First-principles data

r2SCAN+rVV10 gives CuSr (space group R-3m, #166) (remark: metallic, and in good metals electrons carry most of the heat) an electronic thermal conductivity by Wiedemann Franz at 300 K (r2SCAN) of 66 W/(m K), a bulk over shear modulus of 2.25, a longitudinal sound speed of 3.19 km/s, a transverse sound speed of 1.69 km/s, a mean sound speed of 1.88 km/s, a Debye temperature of 179 K and a minimum lattice thermal conductivity of 0.37 W/(m K).
DFT (r2SCAN) gives Ca2Pd4GeSb3 (space group P-4m2) a formation energy of -0.73 eV per atom.
DFT (r2SCAN) predicts that Pd3Sn2S2 (space group I213) has a reflectance (450 nm) of 43 %, a reflectance (550 nm) of 41 %, a reflectance (633 nm) of 48 % and a reflectance (650 nm) of 49 %.
hybrid DFT (HSE06) predicts that AsCd2I (space group P3m1, #156) has a computed band gap of 0.53 eV.